{"compound": "At1 Br2 I1", "space_group": "No. 36", "method": "HSE06+D3", "remark": "doubtful: it relaxed to a cell whose proportions differ from the given one's by over 8%", "cell volume V [Å³]": 735.7, "number of formula units Z": 4}
{"compound": "Pt4 Rh2 Sb1", "space_group": "No. 12", "method": "r²SCAN", "cell volume V (14 atoms) [Å³]": 216.6}
{"compound": "Mg6S4SeTe", "space_group": "P3m1", "method": "PET-OMat-S (machine-learned potential)", "cell volume V (12 atoms) [Å³]": 304.8}
{"compound": "Mo1 S4 Se4 W3", "space_group": "No. 6", "method": "PBE+D3(BJ)", "cell volume V [Å³]": 223.3, "number of atoms in the cell": 12}
{"compound": "B1 Mo2", "space_group": "No. 162", "method": "GAM", "cell volume V (9 atoms) [Å³]": 114.8}
{"compound": "Cs2KRbIn4O4", "space_group": "P1", "method": "r²SCAN", "cell volume V [Å³]": 316.5, "number of formula units Z": 1}
{"compound": "Al1 La1 O6 Sc1 Y1", "space_group": "No. 4", "method": "r²SCAN", "cell volume V (Z = 2) [Å³]": 233.8}
{"compound": "In4P6N12S", "space_group": "Cm", "method": "r²SCAN", "cell volume V [Å³]": 621.0, "number of atoms in the cell": 46}
{"compound": "zinc-blende AlAs", "space_group": "F-43m", "method": "PBE", "cell volume V [Å³]": 188.7, "number of formula units Z": 4}
{"compound": "F6 K1 La1 Sr1", "space_group": "No. 143", "method": "HSE06", "cell volume V (Z = 1) [Å³]": 138.7}
{"compound": "cubic CsPbCl3", "space_group": "Pm-3m", "method": "vdW-DF2", "cell volume V (5 atoms) [Å³]": 195.9, "volume per atom [Å³]": 39.18}
{"compound": "Re2B3", "space_group": "P63/mmc", "method": "PBEsol", "cell volume V (Z = 2) [Å³]": 95.80, "volume per atom [Å³]": 9.580}
{"compound": "Al1 B12 In1 Mg4", "space_group": "No. 71", "method": "PET-OMAD-S (machine-learned potential)", "cell volume V [Å³]": 344.1, "number of formula units Z": 2, "volume per atom [Å³]": 9.559}
{"compound": "Ag2 La1 Mg1", "space_group": "No. 225", "method": "PBEsol", "cell volume V [Å³]": 363.3, "number of formula units Z": 4}
{"compound": "orthorhombic PtSi", "space_group": "Pnma", "method": "PET-OMat-S (machine-learned potential)", "cell volume V [Å³]": 122.5, "number of formula units Z": 4}
{"compound": "H1 Sc1 Se1", "space_group": "No. 187", "method": "MS2", "cell volume V [Å³]": 41.39, "number of atoms in the cell": 3, "volume per atom [Å³]": 13.80}